Simulation summary

compound & space group & method & result \\
\hline
B1 Ir1 Rh1 & P2$_1$/m, monoclinic & DFT (r2SCAN) & second-order elastic constant C$_{44}$ 64.7 GPa; second-order elastic constant C$_{55}$ 80.1 GPa; second-order elastic constant C$_{66}$ 128 GPa; second-order elastic constant C$_{15}$ -21.5 GPa; second-order elastic constant C$_{25}$ -2.6 GPa; second-order elastic constant C$_{35}$ -94.3 GPa \\
Au3In & I4/mmm & DFT (r2SCAN) & second-order elastic constant C$_{11}$ 146 GPa; second-order elastic constant C$_{12}$ 123 GPa; second-order elastic constant C$_{13}$ 119 GPa; second-order elastic constant C$_{33}$ 143 GPa; second-order elastic constant C$_{44}$ 22.4 GPa; second-order elastic constant C$_{66}$ 24.9 GPa \\